Calculated properties

1. InYNHS2 [R-3m, #166]: HSEsol conventional cell volume (hexagonal axes) 648.4 Å³, number of atoms in the cell 36